We ran SevenNet-0 (machine-learned potential) on Ti5In2Sn (I4/mmm, no. 139) (remark: without LO-TO splitting) and found that its top optical phonon is 203 cm⁻¹.

When Rh5IrAl6 (Cmmm) is calculated with r2SCAN, the elastic constant (C44) is 125 GPa, the elastic constant (C55) is 125 GPa and the elastic constant (C66) is 96.0 GPa.

We ran HSE06 on RaAcAgS3 (C2/m) and found that its calculated least direct gap is 2.23 eV, its calculated band gap with spin-orbit coupling is 2.21 eV and its calculated least direct gap with spin-orbit coupling is 2.21 eV.

We ran r2SCAN on LaAu3Ge (Cm, no. 8) and found that its states at the Fermi level is 0.42 per eV per atom.

When an Y/Cd2SeTe(110) Schottky junction is calculated with r2SCAN with HSE06 band edges (remark: this method failed a lab check: a barrier's change between two contacts on one III–V crystal; this method failed a lab check: a barrier's change between two nitrides or other such compounds on Si or Ge), the electron barrier is -0.398 eV and the hole barrier is 1.49 eV.

When monolayer PtSSe stacked on monolayer ZrSeS is calculated with HSE06 with r2SCAN's spin-orbit shift, the calculated lower sheet's gap is 1.376 eV and the calculated upper sheet's gap is 2.111 eV.

We ran r2SCAN+rVV10 and r2SCAN on In8Te12S3 (C2/c, no. 15) and found that its strongest infrared line is 284 cm-1, its strongest infrared line's intensity is 674 km/mol, its total infrared intensity is 5507 km/mol and its highest polar longitudinal frequency is 307 cm-1.

We ran r2SCAN on W2RhB2 (P4/mbm) and found that its volume is 11.1 Å³ per atom.

When PbZn3Te4 (P-43m, no. 215) is calculated with r2SCAN, the volume is 33.0 Å³ per atom.

We ran rVV10 on a neutral Se vacancy (site 4 of 5) in Sn4PtSe10 (P-3m1) (45-atom cell) and found that its density of states within about 0.4 eV of the Fermi level is 0.259 states/eV per atom.

When amorphous C53Si47 at 2.406 g/cm³ is calculated with r2SCAN+rVV10 (remark: a learned potential made the glass; the glass is under strong stress; this method failed its lab check; its conductivities tend to be low), the Allen-Feldman thermal conductivity (600 K) is 1.31 W/(m K).

When anti-K2NiF4-type Ba4Bi2O is calculated with r2SCAN, the volume is 37.6 Å³ per atom.

We ran r2SCAN on ZnGeTeO6 (P312, no. 149) and found that its powder d is 0.82 pm/V, its largest d with pump and harmonic polarised alike is 1.19 pm/V and its Miller ratio is 0.034 pm/V.

When Ca3Pd2Au2 (C2/m, no. 12) is calculated with r2SCAN, the plasma frequency is 4.66 eV, the rms Fermi velocity is 6.97 ×10⁵ m/s, the resistivity times mean free path is 16.7 ×10⁻¹⁶ Ω m², the lowest plasma frequency is 4.11 eV, the highest plasma frequency is 5.09 eV and the resistivity times mean free path along best axis is 14.2 ×10⁻¹⁶ Ω m².

We ran r2SCAN+rVV10 on Sn3Te4 (R-3m, no. 166) and found that its states at Fermi level with spin-orbit coupling is 0.55 per eV per atom.

We ran r2SCAN on LaMg2In2 (P4/nmm) and found that its reflectance (450 nm) is 56 %, its reflectance (550 nm) is 57 %, its reflectance (633 nm) is 57 % and its reflectance (650 nm) is 57 %.

When CaPd2 (P63/mmc) is calculated with r2SCAN, the unscreened plasma energy of free electrons is 3.03 eV, the least unscreened plasma energy over polarisations is 2.56 eV, the lowest plasmon is 8.45 eV, the plasmonic quality −ε1/ε2 at 633 nm is 0.03, the sunlight absorbed by an opaque piece is 42 % and the daylight through a 10 nm film is 27 %.

We ran r2SCAN on Co2FeGe (P4/mmm, no. 123) and found that its field gradient Vzz (Ge) is -5.20 ×10²¹ V/m², its field gradient's asymmetry (Ge) is 0.00, its quadrupole coupling size (Ge) is 24.6 MHz and its highest NQR line (Ge) is 4.10 MHz.

We ran r2SCAN+rVV10 on V(110) on YOF(0001) (rhombohedral oxyfluoride structure) (remark: this method failed a lab check: a work of adhesion's change between two substrates) and found that its work of separation is 0.700 J/m², its work of adhesion (at most twice the metal's surface energy) is 0.703 J/m² and its contact angle is 139 degrees.

When an antimony dopant on a platinum site (SbPt) in α-platinic oxide (P-3m1, no. 164) is calculated with r2SCAN+rVV10, against HSE06's band edges, the defect's donor level, below the conduction-band bottom is 0.54 eV, the defect's deepest level, from the nearer band edge is 0.54 eV, the peak of the defect's emission is 1.81 eV and the defect's classical barrier to capture is 1.31 eV.

When RuCuGa2 (Cmme, no. 67) is calculated with r2SCAN, the colour CIELAB (L*) is 73, the colour CIELAB (a*) is 0.00, the colour CIELAB (b*) is -2 and the colour CIELAB (C*) is 3.

When Sc3Zr2N4 (C2/m, no. 12) is calculated with r2SCAN, the elastic constant (C44) is 138 GPa, the elastic constant (C55) is 127 GPa, the elastic constant (C66) is 105 GPa, the elastic constant (C15) is 24.9 GPa, the elastic constant (C25) is 1.2 GPa and the elastic constant (C35) is 14.8 GPa.

We ran PBEsol on Li2CdGeS2Te2 (Fmm2, no. 42) and found that its elastic Debye temperature is 202.4 K.

When Sc8Al (I4/mmm, no. 139) is calculated with r2SCAN, the largest spin moment within a sphere is 0.40 μB and the best other order less best altermagnet is -24 meV per magnetic atom.